DD-RSH-CAM gives chlorine incorporated on the oxygen sublattice in gamma-Ca2SiO4 (on the 8d position, fractional coordinates 0.16, 0.56, 0.3) a (+/−) defect level above the top of the valence band of 6.58 eV and a (+/−) defect level below the bottom of the conduction band of 1.59 eV.
DFT-r2SCAN predicts that SrCaHf2O6 (Pmc21) has a Ca quadrupolar coupling constant CQ (absolute value) of 2.21 MHz, a highest ν_NQR(Ca) of 0.474 MHz, an electric field gradient Vzz at Hf of 3.67 ×10²¹ V/m², a η of the EFG at Hf of 0.48, a Hf quadrupolar coupling constant CQ (absolute value) of 299 MHz and a highest ν_NQR(Hf) of 62.6 MHz.
DFT (LDA) gives alpha-CF4 (remark: doubtful: it includes the strain energy of another functional's geometry) a ΔEf of -2.03 eV per atom.
HSE06+BSE gives scheelite-type CaMoO4 (I41/a) (+2% biaxial strain parallel to (001)) a binding energy Eb of the lowest-energy direct exciton of 1.421 eV, a lowest dipole-allowed exciton energy of 3.798 eV and a BSE refractive index at 589 nm of 2.095. When unstrained CaMoO4 (powellite, I41/a) is measured, the refractive index is 1.97 (at 589 nm, single listed index).
r2SCAN+rVV10 gives AgC2Sb (P-1) a computed bandgap energy of 0.00 eV.
DFT-r2SCAN gives the V-Ru compound V2Ru (I4/mmm) a bulk modulus B0 of 253 GPa.
DFT-r2SCAN predicts that Rb2NaHoF6 (rubidium sodium holmium fluoride) (I4/m) has a dimensionless Fröhlich coupling strength for electrons of 5.50 and a mean LO phonon frequency ωLO of 33 meV.
DFT-r2SCAN predicts that TmAgGe (thulium silver germanide) (P-62m) has a wavelength of the dip in R(λ) of 450 nm and a reflectance at the dip of 46 %.
DFT-r2SCAN gives Ba3GaN3 (barium gallium nitride) (P63/m) a m*_DOS (electrons) of 0.30 m_e, an effective density of states in the conduction band at 300 K of 4.1e+18 cm⁻³, an energy separation to the next conduction band of 1.05 eV, a valence-band hole effective mass of 1.3 m_e, a valence band DOS mass of 5.0 m_e and a Nv at 300 K of 2.8e+20 cm⁻³.
DFT-r2SCAN predicts that La4GaGe3 (lanthanum gallium germanide) (Pmm2) has a bulk modulus B0 of 64 GPa.
DFT-HSE06 predicts that K3FeF6 (potassium iron fluoride) (Fm-3m) has a max abs(m) in Fe atomic spheres of 4.12 μ_B.
r2SCAN+rVV10 with HSE06 band edges gives cubic LaSe (100) on α-Cr2O3 (10-11) (remark: this method failed a lab check: a barrier's change between two metals on one substrate) an n-type barrier height of 1.78 eV and a p-type barrier height of 2.76 eV.
DFT-r2SCAN predicts that AgMg4ScS6 (silver magnesium scandium sulfide) (Fddd) has a volume per atom of 18.2 Å³/atom.
r2SCAN+U+rVV10 predicts that Cs2LiMoCl6 (R-3m) has an effective mass of conduction electrons within the a–b plane of 2.3 m_e.
DFT-HSE06 gives Ac2FeCrO6 (actinium iron chromium oxide) (P4/mmm) a computed direct gap Eg^dir of 3.49 eV and a computed energy gap including spin-orbit interaction of 3.35 eV.
r2SCAN+D3(BJ)-ATM gives Ca3MgSc2Ag6 (I4mm) a volume per atom of 21.7 Å³/atom.
DFT-HSE06 predicts that Ge_Si substitutional defect at the Si(001)/C49-TiSi2(010) interface (2D concentration of 1.69×10¹⁴ atoms per cm²) (remark: the contact is strongly strained; an idealized interface; the same calculation in r2SCAN failed its lab check) has a relative energy when substituting for Si in the bulk-like region of Si (main interface site = 0) of 0.13 eV, an energy at the substitutional site in the third Si atomic layer relative to the main interface site of 0.09 eV, a ΔE (Si-substitutional, 1st atomic layer of C49-TiSi2, vs. main interface site) of 0.00 eV and an E(X_Si, bulk C49-TiSi2) − E(main interface site) of 0.48 eV.
DFT-r2SCAN predicts that SmCuAl (P-62m) has a Sm 5d PDOS per atom integrated over occupied states of 2.3, a centre of gravity of the occupied Sm 5d states with respect to the Fermi energy of -2.12 eV, a Cu 3d PDOS per atom integrated over occupied states of 9.7, a centre of gravity of the occupied Cu 3d states with respect to the Fermi energy of -3.44 eV, an Al 3p PDOS per atom integrated over occupied states of 2.4 and a centre of gravity of the occupied Al 3p states with respect to the Fermi energy of -2.39 eV.
DFT-HSE06 predicts that Mg on Hf's site next to interstitial H in HfZrO4 (Pc) (an ordered alloy) (remark: the host may rearrange around Mg_Hf–H_i(+2); a lower state of Mg_Hf–H_i(+2) may be missing; the host may rearrange around Mg_Hf(+1); a lower state of Mg_Hf(+1) may be missing) has an Eb for Mg(Hf)[+] + H(i)[+] → (Mg(Hf)-H(i))[2+] (positive if bound) of 0.60 eV.
HSE06+SOC gives LiAlB14 (Imma) an intrinsic carrier conc. (T = 900 K) of 6e+14 cm⁻³.
r2SCAN+rVV10 gives R-3m RbLaS2(10-14) on R-3c Al2O3(0001) a W_sep of 1.31 J m⁻², a shortest nearest-neighbor distance across the interface of 2.21 Å and an interface dipole (ID) of 0.777 eV.
a learned potential predicts that amorphous Si88Al12 oxynitride with 7% N has a volumetric mass density of 2.313 g/cm3, an atomic number density ρ0 of 69.405 atoms/nm³ and a mean cation coordination number of 4.001.
DFT-r2SCAN gives Ti8ON3 (C2/m) a ⟨q_Bader⟩(Ti) of 0.88 e, a ⟨q_Bader⟩(O) of -1.47 e and a ⟨q_Bader⟩(N) of -1.87 e.
r2SCAN+rVV10 gives a-Ge5Te81Se14 (at.%) (remark: a learned potential made the glass) a harmonic cV at 100 K of 0.176 J/(g K), a harmonic cV at 150 K of 0.193 J/(g K), a harmonic cV at 200 K of 0.200 J/(g K), a harmonic cV at 250 K of 0.204 J/(g K), a harmonic cV at 300 K of 0.206 J/(g K) and a harmonic cV at 400 K of 0.208 J/(g K).